DFT results

Q: What does WC give for AlB2-type TaB2 in P6/mmm (+3.6% shear strain between [1-100] and [0001])?
A: The density of states within about 0.2 eV of the Fermi level is 0.318 states/eV per atom and the mean Fermi velocity is 8.850 10⁵ m/s.

Q: What does DFT-PBE give for tetragonal LuAg<sub>2</sub> in I4/mmm?
A: The density of states within about 0.2 eV of the Fermi level is 0.377 states/eV per atom and the mean Fermi velocity is 6.392 10⁵ m/s.

Q: What does r²SCAN+rVV10 give for trigonal Zr<sub>3</sub>Mo<sub>2</sub>S<sub>10</sub> in P312?
A: The net magnetic moment is 0.00 μB per atom.

Q: What does DFT-PBE give for the (010) surface of Au3In2Sb in C2/m (5.2 Å film)?
A: The work function is 4.29 eV.

Q: What does PBE activation and segregation energies in a Korhonen-type stress, solute and void model give for Cu–0.41 at.% Zr alloy (30 nm grain size, Σ5(310) GBs)?
A: The log10 of the lifetime in hours is 6.26.

Q: What does HSE06@PBE give for pyrite-type MgTe<sub>2</sub> in Pa-3?
A: The calculated smallest direct gap is 1.710 eV.

Q: What does PET-OMat-S (machine-learned potential) give for K2S in Fm-3m (+1% uniaxial strain along [111])?
A: The mean lattice thermal conductivity at 300 K is 2.862 W/(m K), the lattice thermal conductivity across the c axis at 300 K is 2.871 W/(m K), the lattice thermal conductivity along the c axis at 300 K is 2.846 W/(m K) and the mean lattice thermal conductivity at 300 K with a single isotope of each element is 2.880 W/(m K).

Task: estimate the DFT-r2SCAN result for MgCuSi in Pnma.
Answer: formation energy -0.15 eV per atom